Crystal & Space group & Case & Functional & Distance from Mo to its farthest first-shell neighbor [angstrom] & Lattice strain perpendicular to the (010) planes [%] \\
\hline
Ti4Mo3 & Cm & +2% biaxial strain in the (010) plane & r²SCAN & 3.440 & -1.484 \\